Calculations on Ta3Ni20B6 (tantalum nickel boride) in Fm-3m, cubic with r2SCAN meta-GGA yield an energy above hull (E_hull) of 0.0 meV per atom, a cohesive energy Ec of 5.69 eV per atom, a total DOS at the Fermi energy of 0.63 per eV per atom, a γ_band of 43.5 mJ/(mol K²), a theoretical density of 10.24 g/cm³ and a heat of formation with spin-orbit effects included of -0.380 eV per atom.